Hf-Cu-Au compound HfCuAu2 (Pmmn) by r2SCAN → interband ε2 (3 eV) 12, interband ε2 (5 eV) 11